Simulation summary

r²SCAN gives cubic V6IrSb (space group Pm-3, #200) a vanadium electric field gradient (Vzz) of 3.80 ×10²¹ V/m², a quadrupole asymmetry parameter for vanadium of 0.27, an abs(CQ) for V of 4.78 MHz, a max. NQR freq. (V) of 1.02 MHz, an iridium electric field gradient (Vzz) of 0.00 ×10²¹ V/m² and an antimony electric field gradient (Vzz) of 0.00 ×10²¹ V/m².